Simulation summary

CaF2-type iron disilicide (+1.5% equibiaxial strain in (111)) was studied in PBEsol+DMFT, where its maximum long-time d-shell magnetic moment in the paramagnetic phase equals 0.303 μB, its instantaneous d-shell moment (maximum over sites) equals 1.609 μB and its ratio of the quasiparticle effective mass to the band mass equals 1.344.

BrIPd (#14) was studied in r2SCAN+rVV10, where its average partial charge on palladium by Bader partitioning equals 0.30 e, its average partial charge on iodine by Bader partitioning equals 0.02 e and its average partial charge on bromine by Bader partitioning equals -0.32 e.

Within r2SCAN+rVV10, amorphous 44.3La2O3·29.6Al2O3·26.1ZrO2 (remark: a learned potential made the glass) is found to have a density of 5.34 g/cm³.

Within r²SCAN, Ca5Al5Sn (P-6m2) is found to have a net magnetic moment μ of 0.00 Bohr magnetons per atom.

Within vdW-DF2, Hf2NbTe2 (#139) (remark: without LO-TO splitting) is found to have a highest-frequency Γ mode without LO–TO splitting of 206 1/cm.

Within r²SCAN, Mn4PdTi5 (#123) is found to have an electronic DOS at the Fermi energy of 0.48 per eV per atom.

NpO12Sc6 (#148) was studied in HSE, where its calculated band gap equals 4.02 eV.

Within MACE-MPA-0 (machine-learned potential), Al2As2BP (#156) (+1% equibiaxial strain in (0001)) is found to have an average volume per atom of 19.7 Å³ per atom.

In experiments on LiBr(H2O) (phase not stated), the density is 2.51 g/cm³. LiBr·H2O (#63) was studied in r²SCAN, where its modulus of elasticity in shear equals 14.6 GPa, its elastic modulus equals 36.8 GPa, its Poisson's ratio σ equals 0.26, its density equals 2.75 g/cm³, its bulk modulus under hydrostatic loading equals 25.6 GPa and its universal anisotropy index A^U equals 0.10.

B2Cr2In (#65) was studied in r²SCAN, where its calculated band gap equals 0.00 eV.

Within r²SCAN, MgMn6Si6 (P6/mmm) is found to have a magnitude of the Mn quadrupole coupling constant of 53.3 MHz and a max. NQR freq. (Mn) of 15.0 MHz.

Within r²SCAN, Al16Ru7Zr6 (#225) is found to have a d(log moment)/d(log volume) of 0.53 and a bulk modulus under hydrostatic loading of 157 GPa.